{"compound": "triclinic SrCaCu(PO4)2", "space_group": "P-1", "method": "r2SCAN", "hull distance [meV atom⁻¹]": 23, "atomization energy per atom [eV atom⁻¹]": 5.52, "density [g/cm³]": 3.90}